DFT results

Task: estimate the SevenNet-l3i5 (machine-learned potential) result for InLuZn [P-62m, hexagonal].
Answer: atomic volume 21.7 Å³ per atom

Q: What does r2SCAN+U give for Cu5I2O12 [C2/m]?
A: The atomic volume is 12.3 Å³ per atom.

Q: What does r²SCAN give for HfTi2Ni4As4 [Pm, monoclinic]?
A: The atomic volume is 14.9 Å³ per atom.

Q: What does SevenNet-0 (machine-learned potential) give for HfZrV6N8 [Fmmm]?
A: The atomic volume is 9.5 Å³ per atom.

Task: estimate the r²SCAN result for Ti4Pt4Ge3Si [Amm2].
Answer: atomic volume 17.4 Å³ per atom

Q: What does HISS give for Ta3TiO8 [I-42m, tetragonal]?
A: The atomic volume is 10.3 Å³ per atom.

Q: What does GFN1-xTB (tight binding) give for Be3MgSeTe3 [R3m]?
A: The atomic volume is 21.8 Å³ per atom.

Q: What does r²SCAN give for Sc3ZrAl8 [P3m1, trigonal]?
A: The atomic volume is 17.9 Å³ per atom.